Simulation summary

Sr$_2$CuPtO$_6$ (space group I4/m, no. 87) was studied in r²SCAN, where its DOS(E$_F$) (with SOC) equals 0.31 per eV per atom.

Within r²SCAN, Pt$_8$In$_2$As (space group P4/mmm, no. 123) is found to have a DOS(E$_F$) (with SOC) of 0.41 per eV per atom.

Within r²SCAN, Au2Zn2Sn (space group P4/mbm) is found to have a DOS(E$_F$) (with SOC) of 0.34 per eV per atom.

PuMg$_3$Rh$_4$ (space group P4/mmm, no. 123) was studied in r²SCAN, where its DOS(E$_F$) (with SOC) equals 0.45 per eV per atom.

Pt4Ga3Ge (space group Pm) was studied in r²SCAN, where its DOS(E$_F$) (with SOC) equals 0.32 per eV per atom.

Within r²SCAN, Sr3Pt2Sn3 (space group Cmcm) is found to have a DOS(E$_F$) (with SOC) of 0.61 per eV per atom.

Within r²SCAN, NaPt$_3$O$_4$ (space group Pm$\bar{3}$n, no. 223) is found to have a DOS(E$_F$) (with SOC) of 0.13 per eV per atom and a SOC-corrected cohesive energy of 4.40 eV atom⁻¹.

Within r²SCAN, pyrite-type gold diantimonide is found to have a DOS(E$_F$) (with SOC) of 0.43 per eV per atom.